formula  space group  method  result
ScZrRuCu  Imm2, #44  DFT (r2SCAN)  volume of the conventional unit cell (Z = 2) 136.0 Å³
rock-salt InN  -  DFT-PBEsol  volume of the conventional unit cell (Z = 4) 99.95 Å³
YCuPb5  P4/mmm, #123  r2SCAN-L  volume of the conventional unit cell (7 atoms) 194.9 Å³
Hf4CuSi3  Pmm2, #25  DFT (r2SCAN)  volume of the conventional unit cell (Z = 1) 136.2 Å³
ZnAs  Pbca, #61  DFT-PBEsol  volume of the conventional unit cell 304.2 Å³; number of formula units Z 8
InTi4N5  P-31m, #162  DFT (r2SCAN)  volume of the conventional unit cell 677.4 Å³; number of formula units Z 6
Cs2SrP4O12  I-4, #82  DFT (r2SCAN)  volume of the conventional unit cell (Z = 2) 646.8 Å³
Ac2CdZn  Fm-3m  DFT (r2SCAN)  volume of the conventional unit cell 509.8 Å³; number of formula units Z 4
NaCu2S2  C2/m, #12  r2SCAN+rVV10  volume of the conventional unit cell (20 atoms) 342.6 Å³; volume per atom 17.13 Å³
Ti5Pd  Cmmm, #65  DFT-PBEsol  volume of the conventional unit cell (Z = 2) 191.6 Å³
AlN  -  CHGNet 0.3.0+D3(BJ) (machine-learned potential)  volume of the conventional unit cell (4 atoms) 41.57 Å³
BaCaTi2O6  Fm-3m, #225  MACE-MPA-0 (machine-learned potential)  volume of the conventional unit cell 498.6 Å³; number of formula units Z 4; volume per atom 12.46 Å³
NaAlSi  P4/nmm, #129  DFT (r2SCAN)  volume of the conventional unit cell 123.3 Å³; number of atoms in the cell 6
CuAl2O2S2  Imma  SevenNet-l3i5 (machine-learned potential)  volume of the conventional unit cell 360.3 Å³; number of formula units Z 4; volume per atom 12.87 Å³
LaGaAs  I-4m2  PET-OMat-S (machine-learned potential)  volume of the conventional unit cell (Z = 4) 290.6 Å³
Li2TlAlS4  C2, #5  SevenNet-0 (machine-learned potential)  volume of the conventional unit cell (Z = 2) 359.5 Å³
NaCu2LaSb2  P-3m1  PET-OMAD-S (machine-learned potential)  volume of the conventional unit cell 138.7 Å³; number of atoms in the cell 6
Ge3TeSe8  R-3m, #166  DFT (LDA)  volume of the conventional unit cell (hexagonal axes) 829.2 Å³; number of formula units Z 3; volume per atom 23.03 Å³
AgIr3Ni2  P3m1  DFT-PBEsol  volume of the conventional unit cell 80.89 Å³; number of atoms in the cell 6
LiAu3  Pm-3m, #221  SCAN  volume of the conventional unit cell 64.43 Å³; number of formula units Z 1
NaPrTe2  Fd-3m, #227  r2SCAN+rVV10  volume of the conventional unit cell (Z = 16) 2131 Å³
LiAuTe  Fddd, #70  DFT-PBE  volume of the conventional unit cell (Z = 16) 1293 Å³
MgHg2Zn3Te6  P3m1, #156  DFT (r2SCAN)  volume of the conventional unit cell (12 atoms) 380.4 Å³
FeB2  Pmmn, #59  HSEsol  volume of the conventional unit cell 43.68 Å³; number of atoms in the cell 6; volume per atom 7.280 Å³